Q: What does r2SCAN+rVV10 with HSE06 band edges give for a PtSSe/WS2 van der Waals heterostructure?
A: The electron barrier from WS2 into PtSSe is -0.096 eV.